[diffusion Monte Carlo on cohesion (with LDA's fixed nodes, against r2SCAN)] Ba3P4 [Fdd2]: cohesive energy correction ΔE_coh from diffusion quantum Monte Carlo = -0.14 eV per atom